Calculated properties

* InNbO4 (space group P2/c, #13): r2SCAN shifted to the HSE06 gap refractive index nb at 589 nm 2.14, n(589 nm) at 27° from c 2.21, refractive index at 589 nm for light polarized at 28° to a 2.23